{"compound": "Lu6WO12", "space_group": "R-3, no. 148", "method": "r²SCAN", "explicit (electron-phonon) part of the temperature derivative of the energy gap at room temperature [meV/K]": -1.24, "explicit (electron-phonon) part of the zero-point shift of Eg [meV]": -845, "phonon-induced band gap shift at room temperature (fixed lattice, including zero-point motion) [meV]": -1079}
{"compound": "Zn2SeS", "space_group": "R3m", "method": "r²SCAN", "explicit (electron-phonon) part of the temperature derivative of the energy gap at room temperature [meV/K]": -0.42, "explicit (electron-phonon) part of the zero-point shift of Eg [meV]": -81, "phonon-induced band gap shift at room temperature (fixed lattice, including zero-point motion) [meV]": -170}